Calculated properties

According to DFT (PBEsol), AgCu3Rh3 [No. 63] has a unit-cell volume (Z = 4) of 368.0 Å³.
At the PBE+D3(BJ) level, PtTaS4 [No. 10] shows a volume of the unit cell (6 atoms) of 114.7 Å³.
According to SG4, Sc2NiGa [P4/mmm] has a volume of the conventional unit cell of 67.35 Å³ and a number of atoms in the cell of 4.
At the RPBE level, PtCu [No. 123] shows a volume of the unit cell of 28.56 Å³, a number of atoms in the cell of 2 and a volume per atom of 14.28 Å³.